DFT results

La5PtZn4 in P4/mmm / DFT-r2SCAN / density of states at the Fermi level: 0.79 per eV per atom
Sc4Cu3Ga in R-3m / DFT-r2SCAN / density of states at the Fermi level: 0.68 per eV per atom
Ta4Cu2N in Fd-3m / DFT-r2SCAN / density of states at the Fermi level: 0.48 per eV per atom
Li3AuHg2In3 in P-62m / DFT-r2SCAN / density of states at the Fermi level: 0.37 per eV per atom
YNiRhIn in F-43m / DFT-r2SCAN / density of states at the Fermi level: 0.82 per eV per atom
TiZn5 in Cmmm / DFT-r2SCAN / density of states at the Fermi level: 0.38 per eV per atom
Pd5ZnS in P4/mmm / DFT-r2SCAN / density of states at the Fermi level: 0.31 per eV per atom
Ba2AgIn2 in C2/m / DFT-r2SCAN / density of states at the Fermi level: 0.55 per eV per atom
SrAgCl4 in Pmmn / r²SCAN+rVV10 / density of states at the Fermi level: 0.12 per eV per atom
Tl3PaU2Te6 in C2/m / r²SCAN+rVV10 / density of states at the Fermi level: 0.26 per eV per atom
LaPtAl2 in Cmcm / DFT-r2SCAN / density of states at the Fermi level: 0.41 per eV per atom
ordered Hf1.5Zr1.5Pt2 in Pm / DFT-r2SCAN / density of states at the Fermi level: 0.93 per eV per atom
Ba5Rh2Zn5 in C2/m / DFT-r2SCAN / density of states at the Fermi level: 0.58 per eV per atom
SrPtP2 in Cmcm / DFT-r2SCAN / density of states at the Fermi level: 0.21 per eV per atom
Ca3Pd6Ga2 in Im-3m / DFT-r2SCAN / density of states at the Fermi level: 0.39 per eV per atom
NiPd4Zn3 in P4/mmm / DFT-r2SCAN / density of states at the Fermi level: 0.49 per eV per atom
U3TiGe5 in P63/mcm / DFT-r2SCAN / density of states at the Fermi level: 0.88 per eV per atom
NiCu6Zn12 in R-3 / DFT-r2SCAN / density of states at the Fermi level: 0.28 per eV per atom
ScZr2Ni4Si4 in Immm / DFT-r2SCAN / density of states at the Fermi level: 0.57 per eV per atom
quadruple perovskite BiMn7O12 in Cm / r²SCAN+U / density of states at the Fermi level: 0.13 per eV per atom
TiFe4P2 in P42/mnm / DFT-r2SCAN / density of states at the Fermi level: 0.64 per eV per atom
FeCo2Ir in Fm-3m / DFT-r2SCAN / density of states at the Fermi level: 0.82 per eV per atom
La2Rh2Cu in C2/c / DFT-r2SCAN / density of states at the Fermi level: 0.59 per eV per atom
Cu5Zn in Amm2 / DFT-r2SCAN / density of states at the Fermi level: 0.29 per eV per atom
Ni2Rh2IrPt2 in C2/m / DFT-r2SCAN / density of states at the Fermi level: 1.22 per eV per atom
LaRuGa in C2/m / DFT-r2SCAN / density of states at the Fermi level: 0.62 per eV per atom
Sr5LaSe6 in C2/m / r²SCAN+rVV10 / density of states at the Fermi level: 0.23 per eV per atom
Hf2MoPd in P4/mmm / DFT-r2SCAN / density of states at the Fermi level: 0.61 per eV per atom
V3C in Cmcm / DFT-r2SCAN / density of states at the Fermi level: 0.46 per eV per atom
HfRh5Al4 in P4/mmm / DFT-r2SCAN / density of states at the Fermi level: 0.23 per eV per atom
PdZn2 in Cmm2 / DFT-r2SCAN / density of states at the Fermi level: 0.17 per eV per atom
Ba4YPt3O12 in C2/m / DFT-r2SCAN / density of states at the Fermi level: 0.40 per eV per atom